Computed values

SrCl$_{2}$ (space group P$\bar{3}$m1) by PET-OMAD-S+D3(BJ) (machine-learned potential) => relative energy E$_{rel}$ (reference: P63/mmc structure) -23.26 meV atom⁻¹